DFT results

crystal	space group	functional	remark	result
Al2 Ga1 La2 Sn1	Amm2, #38	DFT-r2SCAN	-	conventional cell volume (12 atoms) 309.8 Å³
Ga2 In2 N1 Sb3	R3m, #160	DFT-PBE	-	conventional cell volume (hexagonal axes) 687.1 Å³; number of atoms in the cell 24
TiTaNbIr	F-43m	WC	-	conventional cell volume (Z = 4) 254.6 Å³
ReWSe4	P-3m1	rev-vdW-DF2	-	conventional cell volume 244.1 Å³; number of atoms in the cell 12
H2 Hf1 Te1	Pmn21, #31	DFT-PBEsol	-	conventional cell volume (Z = 2) 106.3 Å³; volume per atom 13.28 Å³
Ag3 Cu1 Li1 Zn4	Imm2, #44	DFT-PBEsol	-	conventional cell volume (Z = 2) 258.3 Å³
Be1 Li1 Si1	P63/mmc, #194	DFT-PBEsol	-	conventional cell volume 73.92 Å³; number of formula units Z 2
Ag1 F5 Rb2	P4/mmm, #123	DFT-PBEsol	-	conventional cell volume (8 atoms) 157.1 Å³
Cu2 Pd5 Sb1	I4/mmm, #139	DFT-r2SCAN	-	conventional cell volume 234.7 Å³; number of formula units Z 2
Ca6Zn5Sn	Immm	DFT-r2SCAN	-	conventional cell volume 601.6 Å³; number of atoms in the cell 24
Ca3CdZnAs2Se2	R3m	DFT-r2SCAN	-	conventional cell volume (hexagonal axes, Z = 3) 654.5 Å³
Ge6 Nb1 Ta2	C222, #21	r2SCAN+rVV10	-	conventional cell volume 289.5 Å³; number of formula units Z 2
Al3 Ge2 La3 Ni1	P-62m, #189	DFT-r2SCAN	-	conventional cell volume (Z = 1) 200.7 Å³
tetragonal BaO2	I4/mmm, #139	DFT-r2SCAN	-	conventional cell volume (Z = 2) 99.54 Å³
TiV2Pt	P42/mmc	DFT-r2SCAN	-	conventional cell volume 115.0 Å³; number of atoms in the cell 8
Fe7 Ni3 Pd1 Rh3	P4mm, #99	DFT-r2SCAN	doubtful: it relaxed to a cell whose proportions differ from the given one's by over 8%	conventional cell volume (14 atoms) 177.4 Å³
Zr2SnC MAX phase	-	DFT-r2SCAN	-	conventional cell volume (8 atoms) 144.6 Å³
Hf1 Si2 Zr1	Pmc21, #26	SevenNet-0 (machine-learned potential)	-	conventional cell volume (8 atoms) 140.0 Å³
Pt2 S3 Te1	P3m1, #156	rev-vdW-DF2	-	conventional cell volume 121.4 Å³; number of formula units Z 1
Al2 C1 O1	P-6m2, #187	DFT-PBEsol	-	conventional cell volume 42.00 Å³; number of atoms in the cell 4
S3 Sb2 Se8 W4	R3, #146	optB86b-vdW	-	conventional cell volume (hexagonal axes) 1252 Å³; number of formula units Z 3; volume per atom 24.55 Å³
Ge2 S5 Sb2	Cm, #8	DFT-PBEsol	-	conventional cell volume (18 atoms) 405.7 Å³
Ge1 Ti1	F-43m, #216	DFT (LDA)	-	conventional cell volume 184.8 Å³; number of formula units Z 4; volume per atom 23.10 Å³
S2 Sn3 Te4	P3m1, #156	vdW-DF3-opt2	-	conventional cell volume (Z = 1) 250.1 Å³
Ge1 O2	Pna21, #33	DFT-PBE	-	conventional cell volume (12 atoms) 195.4 Å³; volume per atom 16.28 Å³
δ-GaSe	-	PBE+D3(BJ)	-	conventional cell volume (16 atoms) 393.6 Å³
Al8 As1 In2 N8 Sb1	P-4, #81	DFT-HSE06	-	conventional cell volume 271.3 Å³; number of formula units Z 1
As2 Ba1 Mg1 Sn1	Cmc21, #36	DFT-PBEsol	-	conventional cell volume (20 atoms) 548.2 Å³
As1 S2 Y3	P-3m1, #164	DFT-PBEsol	-	conventional cell volume 128.9 Å³; number of formula units Z 1
Mn1 O3 Ti1	C2/m, #12	r2SCAN+U	-	conventional cell volume 234.4 Å³; number of formula units Z 4; volume per atom 11.72 Å³
Pu1 Te8 Tl4 Y3	R-3m, #166	r2SCAN+rVV10	-	conventional cell volume (hexagonal axes, Z = 3) 1653 Å³
BaSrNi2O6	P-6m2	DFT-PBEsol	-	conventional cell volume 123.4 Å³; number of atoms in the cell 10